Calculated properties

- Yb2Ca2Sb2O (space group I4/mmm, #139): r2SCAN+rVV10 unit-cell volume (Z = 2) 344.5 Å³
- PtMg7Ca24O32 (space group C2/m, #12): PBE0 unit-cell volume 1640 Å³, number of formula units Z 2, volume per atom 12.81 Å³
- HgY (space group Pm-3m, #221): DFT-r2SCAN unit-cell volume 50.91 Å³, number of formula units Z 1
- BaSi6N8 (space group Imm2, #44): PET-OMat-S (machine-learned potential) unit-cell volume (Z = 2) 368.0 Å³, volume per atom 12.27 Å³
- Mg2Sr2SiGe (space group P4mm, #99): SCAN unit-cell volume 154.9 Å³, number of formula units Z 1
- Ni3PtCr (space group C2/m, #12): DFT-r2SCAN unit-cell volume (20 atoms) 231.8 Å³
- Cr2Si (space group Pnma, #62): DFT-r2SCAN unit-cell volume (12 atoms) 159.6 Å³
- Mn(PO4)F (space group P21/c): r2SCAN+U unit-cell volume 642.3 Å³, number of atoms in the cell 56
- GeHf3O8 (space group R3m): AM05 unit-cell volume (hexagonal axes, Z = 3) 987.6 Å³
- ordered In0.25Sc0.75N (space group Pmm2, #25): PET-OMAD-S (machine-learned potential) unit-cell volume 108.0 Å³, number of atoms in the cell 8, volume per atom 13.51 Å³
- Zn4In3Pd (space group P4/mmm, #123): N12 unit-cell volume (Z = 1) 148.0 Å³
- layered perovskite Ti2Nd2O7: r2SCAN+U unit-cell volume 546.9 Å³, number of formula units Z 4, volume per atom 12.43 Å³
- ordered In0.125Ga0.875P0.625As0.375 (space group Cm, #8): GFN1-xTB (tight binding) unit-cell volume (32 atoms) 741.5 Å³, volume per atom 23.17 Å³
- WTiN (space group P4/nmm, #129): PET-OMAD-S (machine-learned potential) unit-cell volume 70.84 Å³, number of atoms in the cell 6
- δ-NaAsSe2: DFT-r2SCAN unit-cell volume (Z = 16) 1711 Å³
- V2Co3PtSi2 (space group Pm, #6): DFT-r2SCAN unit-cell volume (Z = 1) 97.44 Å³
- AlSr2LiO4 (space group I-4, #82): HSEsol unit-cell volume (16 atoms) 209.1 Å³
- V2Pt3Zn (space group P4/mmm): DFT-r2SCAN unit-cell volume (Z = 1) 84.66 Å³
- Nb3LaO9 (space group Pnma, #62): DFT-r2SCAN unit-cell volume 729.6 Å³, number of formula units Z 4
- Ir3Fe2 (space group R-3m, #166): DFT-r2SCAN unit-cell volume (hexagonal axes) 203.1 Å³, number of formula units Z 3, volume per atom 13.54 Å³
- In3Au3N2P2 (space group P4mm, #99): DFT-PBE unit-cell volume 201.9 Å³, number of formula units Z 1
- spinel CdY2S4 (space group Fd-3m, #227): DFT-r2SCAN unit-cell volume (56 atoms) 1424 Å³
- Sn2GaPd3Sr3 (space group Amm2, #38): DFT-r2SCAN unit-cell volume 428.4 Å³, number of formula units Z 2
- ScCuGe (space group P-62m): DFT-HSE06 unit-cell volume 146.9 Å³, number of formula units Z 3
- K2TeOF4 (space group C2/c): DFT-r2SCAN unit-cell volume 567.0 Å³, number of atoms in the cell 32
- AgMg2Li (space group Fm-3m, #225): DFT-PBEsol unit-cell volume (Z = 4) 285.7 Å³
- In6O10 (space group P21/c, #14): DFT-r2SCAN unit-cell volume (Z = 4) 797.4 Å³
- PdPbF6 (space group R-3m): r2SCAN+rVV10 unit-cell volume (hexagonal axes) 314.6 Å³, number of atoms in the cell 24
- ordered Ta0.5Nb0.5 (space group Cmme, #67): HSEsol unit-cell volume 140.7 Å³, number of atoms in the cell 8
- Nb3HfP4 (space group Pm-3m, #221): DFT-r2SCAN unit-cell volume 133.3 Å³, number of formula units Z 1
- Ru2GeTi (space group P4/mmm, #123): DFT-PBEsol unit-cell volume (Z = 1) 55.06 Å³
- CuAg3 (space group Pm-3m, #221): EAM (force field) unit-cell volume (4 atoms) 64.10 Å³